Crystal & Symmetry & System & expt. & Theory & Remark & Result \\
\hline
La2MgAg3Sn4 & P-4m2 & - & - & r2SCAN & - & average interband ε₂ between 800 and 2500 nm 23 \\
Li₂UBr₆ & P3̄1c & - & - & HSE06 & - & calculated direct gap E_g^dir 3.04 eV \\
K₂NdYS₄ & P2/m & - & - & r2SCAN+rVV10 & - & cell volume per atom 26 Å^3/atom \\
CaIr₃P₂ & C2/m & - & - & r2SCAN & - & average interband ε₂ between 800 and 2500 nm 22 \\
SrV₂F₆ & P3̄1m & - & - & HSE06 & - & largest sphere-integrated V moment magnitude 2.28 μ_B \\
CrCoCuIn & P4/nmm & 1 + 1 superlattice & - & PBEsol+DMFT & - & highest long-lived on-site d-electron moment in the paramagnetic (PM) phase 3.548 μ_B; largest instantaneous d-shell magnetic moment 3.788 μ_B \\
YSc₄O & Cmcm & - & - & r2SCAN & - & cell volume per atom 21 Å^3/atom \\
K₃Pd₂O₄ & Cmcm & - & - & HSE06 & - & calculated direct gap E_g^dir 0.69 eV \\
AgPt₃AlGa & Pmc2₁ & - & - & r2SCAN & - & avg. distance from Pt to its 12 NNs 2.808 angstrom \\
Ba₃MoO₆ & C2/m & mobile holes (h⁺) & - & r2SCAN+SOC & - & thermoelectric power (TEP) at 900 K with doping of 1e+18 per cubic centimetre 773 μV K⁻¹; thermoelectric power (TEP) at 900 K with doping of 1e+19 per cubic centimetre 575 μV K⁻¹; thermoelectric power (TEP) at 900 K with doping of 1e+20 per cubic centimetre 379 μV K⁻¹; thermoelectric power (TEP) at 900 K with doping of 1e+21 per cubic centimetre 199 μV K⁻¹ \\
C36H20N10O10Pb2 & P-1 & - & - & r2SCAN+rVV10 & - & avg. Bader vol. (Pb) 22.3 Å3; avg. Bader vol. (C) 9.3 Å3; avg. Bader vol. (O) 15.9 Å3; avg. Bader vol. (N) 13.1 Å3; avg. Bader vol. (H) 6.0 Å3 \\
Ba₂Au₂Sn₃ & Cmcm & - & - & r2SCAN & - & 5p orbital population per Sn atom (occupied states) 3.3; mean energy of the filled tin 5p states measured from the Fermi level -2.16 eV \\
Sr₃BiAs & Pmmn & - & - & r2SCAN+rVV10 & - & average frequency weighted by the Sr partial VDOS 102 1/cm; average frequency weighted by the Bi partial VDOS 64 1/cm; average frequency weighted by the As partial VDOS 128 1/cm \\
Ce2W3O12 & C2/c & - & - & r2SCAN+U & - & bulk modulus B_0 65 GPa \\
C54 TiGe₂ & - & - & - & r2SCAN & - & plasma frequency 5.0 eV; v_F,rms 0.69 ×10⁶ m/s; total density of states at E_F (spin up + spin down) 0.32 per eV per atom; electron–phonon mass-enhancement parameter λ 0.30; λ_tr 0.31; phonon energy at which the cumulative transport electron-phonon coupling reaches half its total 21 meV \\
Ba₃Ca₂Bi₃ & P6₃/mcm & - & - & r2SCAN+rVV10 & - & shear elastic modulus 18.2 GPa; Young's modulus of elasticity 45.3 GPa; Poisson ratio (ν) 0.24; D_calc 5.97 g/cm³; B 29.0 GPa; A^U 0.35 \\
MgY₃N & Pm3̄m & under biaxial strain of -1.5% in the (001) plane & - & HSE06 & - & cell volume per atom 23 Å^3/atom \\
CuGaS₂ (110)/Cu₂SiS₃ (010) junction & - & - & - & r2SCAN+rVV10 & - & separation work 1.39 J/m2; shortest distance across the interface 2.20 angstrom; interfacial dipole shift -0.436 eV \\
LaY₂Ni₃In₃ & Amm2 & - & - & r2SCAN & - & d_NN(Ni–In) 2.65 angstrom; d_NN(La–Ni) 2.93 angstrom; d_NN(Y–Ni) 2.96 angstrom \\
Hf₂OSe & P6₃/mmc & - & - & PBEsol & - & elastic modulus C33 239.0 GPa; elastic modulus C44 91.63 GPa; ν (Hill average) 0.306; longitudinal sound speed in the polycrystalline material 4.606 km/s; transverse elastic wave velocity in the polycrystal 2.436 km/s; Debye temperature from elastic wave velocities 329.3 K \\
Ni₂MnGa & Fm3̄m & - & density = 8.13 g/cm³ (L21, 293 K, X-ray density from cell 5.827 A, X-ray diffraction) & r2SCAN & - & D_calc 8.37 g/cm³; E_compound − E_competing phases 12 meV per atom; cohesive energy E_c 4.21 eV atom⁻¹; electronic density of states at the Fermi level N(E_F) 0.83 per eV per atom \\
Sn2AsTe & R-3m & - & - & r2SCAN & - & cell volume per atom 28 Å^3/atom \\
ordered CsBr₀.₂₅Cl₀.₇₅ & Pm3̄m & - & - & r2SCAN+rVV10 & - & energy above the hull (EAH) 47 meV per atom; cohesive energy E_c 3.29 eV atom⁻¹; D_calc 3.46 g/cm³ \\
MnWO₄ & Cmcm & - & MnWO4 (huebnerite, P2/c): density = 7.12 g/cm³ (natural mineral) & r2SCAN+U & - & energy above the hull (EAH) 74 meV per atom; D_calc 5.84 g/cm³ \\
ordered Hf₁.₅Zr₀.₅N & C2/m & - & - & r2SCAN & - & ε_2 at 3 eV excluding the intraband (Drude) term 10; ε_2 at 5 eV excluding the intraband (Drude) term 7.0 \\
AuInSnSe3 & Cmcm & - & - & r2SCAN+rVV10 & - & avg. Bader vol. (Au) 25.6 Å3; avg. Bader vol. (In) 16.7 Å3; avg. Bader vol. (Sn) 22.0 Å3; avg. Bader vol. (Se) 28.7 Å3 \\
HfNb4Mo & P4/mmm & - & - & PBEsol & - & shear elastic modulus 49 GPa; Young's modulus of elasticity 135 GPa \\
Ge2As2Te5 & P-3m1 & - & - & vdW-DF2 & without LO-TO splitting & top zone-centre optical mode 163 1/cm \\
ScMg₂Au₆ & C2/c & - & - & r2SCAN & - & cell volume per atom 18 Å^3/atom \\
Mg5Ir4Sn & C2/m & - & - & r2SCAN & - & DOS(E_F) 0.35 per eV per atom \\
C₈H₂₄Cu₅N₃₄ & P1̄ & - & - & r2SCAN+rVV10 & - & maximum sphere-projected spin moment 0.58 μ_B \\
Tl2MnSiSe4 & I-42m & - & - & MS-B86bl & - & largest atomic spin magnetic moment 4.394 μ_B \\